Task: estimate the r²SCAN result for Pt2Cu2P in Ccc2, #37.
Answer: plasma frequency 3.37 eV, rms Fermi velocity 4.34 ×10⁵ m/s, resistivity times mean free path 19.6 ×10⁻¹⁶ Ω m², lowest plasma frequency 2.97 eV, highest plasma frequency 3.62 eV and resistivity times mean free path along best axis 16.1 ×10⁻¹⁶ Ω m²

Task: estimate the r²SCAN result for Ni2PdPt3 in P4/mmm, #123.
Answer: plasma frequency 6.66 eV, rms Fermi velocity 5.24 ×10⁵ m/s, resistivity times mean free path 6.87 ×10⁻¹⁶ Ω m², lowest plasma frequency 5.73 eV, highest plasma frequency 7.08 eV and resistivity times mean free path along best axis 6.08 ×10⁻¹⁶ Ω m²